Calculated properties

crystal  symmetry  case  method  frequency below which heat is carried (50%) [cm-1]  frequency below which heat is carried (90%) [cm-1]
Lu2SiO5  P21/c  at 600 K  r2SCAN  51  249
zinc blende BP  -  at 600 K  r2SCAN  186  354
K2CoS2  Ibam  at 300 K  r2SCAN+rVV10  49  118
Mg3Al2Se6  R3  at 600 K  r2SCAN+rVV10  34  104
Cu3MnSe4  I-42m  at 300 K  r2SCAN  32  76
Li2TaNbO4  P-6m2  at 300 K  r2SCAN  173  277
Cu2WTe4  P-42m  at 600 K  r2SCAN+rVV10  30  66
Cr(SO4)F  P-1  at 300 K  r2SCAN+U  84  338
Sc3ZrO6  P21/m  at 300 K  r2SCAN  103  260
Pt2Sc2O7  Fd-3m  at 300 K  r2SCAN  55  127
BaAs2O6  P-31m  at 600 K  r2SCAN  96  362
Cu2HgSnS4  I-42m  at 300 K  r2SCAN  30  97
L12 Fe3Ge  -  at 300 K  r2SCAN  148  224
Co(SO4)2  C2/m  at 300 K  r2SCAN+U+rVV10  75  330
scheelite-type RbIO4  -  at 300 K  r2SCAN  35  88
KTlO2  R-3m  at 300 K  r2SCAN  66  162
CrUSe3  Pnma  at 300 K  r2SCAN  33  121
Hg2Mn3O8  C2/m  at 300 K  r2SCAN+U  56  307
antifluorite Mg2Sn  -  at 300 K  r2SCAN  63  185
Ca2InTaO6  P21/c  at 600 K  r2SCAN  62  255
Sr3TeO6  P21/c  at 300 K  r2SCAN  53  155
Mg2Co3O8  P63mc  at 600 K  r2SCAN+U  90  213
Sr4BiPO  I4mm  at 300 K  r2SCAN+rVV10  37  220
NaGdCl4  P-1  at 300 K  r2SCAN+rVV10  34  155
SrFe2(SeO3)4  P2/m  at 600 K  r2SCAN+U  48  202
tetragonal Mo5Si3  -  at 300 K  r2SCAN  85  192
AuGaO2  R-3m  at 600 K  r2SCAN  79  249
Ag2CuFeO4  P2/m  at 300 K  r2SCAN+U  69  205
YNbRh2Bi2  Pmn21  at 300 K  r2SCAN  45  85
Y2MgMnO6  P21/c  at 300 K  r2SCAN+U  71  193
CdZnSn2Sb4  I-4  at 300 K  r2SCAN+rVV10  26  67
La4N2Te2Se  C2/m  at 300 K  r2SCAN+rVV10  51  148